Computed values

Ta7Fe6 [R-3m] by r²SCAN → Ta RMS displacement per axis at 0 K 0.029 Å, Fe RMS displacement per axis at 0 K 0.038 Å
BaAcNpN4 [I4mm] by r²SCAN → convex hull distance ΔE_hull 58 meV/atom, cohesion energy 5.38 eV per atom, crystal density 8.88 g/cm3, formation enthalpy with spin-orbit coupling -1.272 eV per atom
hexagonal ScB2(0001)/cubic CoAl2O4(111) interface by r²SCAN+rVV10 with HSE06 band edges (remark: this method failed a lab check: a barrier's change between two metals on one substrate) → electron Schottky barrier 3.49 eV, hole Schottky barrier 1.60 eV
Nb3Bi [Pm-3n] by PBEsol with spin–orbit coupling → λ_ep 0.40, relative contribution of the three lowest phonon branches to λ 12 %, superconducting transition temperature 0.34 K, anisotropic superconducting transition temperature 0.30 K, McMillan superconducting critical temperature 0.40 K, Allen-Dynes superconducting critical temperature 0.40 K [measured: superconducting temperature = 4.5 K (A15 (Cr3Si type))]
Ga(SO4)F [C2/c], (001) surface, ending in half a plane of Ga over O, from the bulk band edges by r²SCAN → surface ionization energy 9.72 eV
Y4Fe2InGe4 [C2/m] by r²SCAN → elastic shear modulus 56.3 GPa, Young's modulus E 139 GPa, Poisson ratio 0.23, crystal density 6.45 g/cm3, bulk modulus 85.6 GPa, universal anisotropy index A^U 0.71
BiAl0.75Y0.25O3/SrSn0.5Ti0.5O3 on SrTiO3(001) by a dielectric-dependent hybrid with spin–orbit coupling (remark: this method failed a lab check: barrier for electrons) → conduction band offset of the second layer with respect to the first layer 1.034 eV
Sr2Y4Cu2Fe2O13 [C2/c] by r²SCAN+U → oxygen 2p occupation number per atom 5.1, occupied O 2p band center relative to the valence band maximum -2.60 eV
YB2 [I4/mmm] by GGA-PBEsol → lowest zone-center optical phonon frequency (negative if imaginary) 216.1 1/cm
TmNiP [P63/mmc] by r²SCAN → thulium 5d occupation number per atom 2.2, nickel 3d occupation number per atom 8.9, centre of gravity of the occupied Ni 3d states with respect to the Fermi energy -2.16 eV, phosphorus 3p occupation number per atom 3.9, centre of gravity of the occupied P 3p states with respect to the Fermi energy -4.09 eV
Mg2Pd3Sb [C2/m] by MACE-MPA-0 (machine-learned potential) → V/N 16.8 Å³ per atom
Na2AgPd3Al4 [P-4m2] by PET-OMAD-S (machine-learned potential) (remark: doubtful: it relaxed to a cell whose proportions differ from the given one's by over 8%) → V/N 18.4 Å³ per atom